Q: What does DFT-r2SCAN give for UO<sub>3</sub> (P6/mmm)?
A: The cell volume is 54.04 Å³, the number of atoms in the cell is 4 and the volume per atom is 13.51 Å³.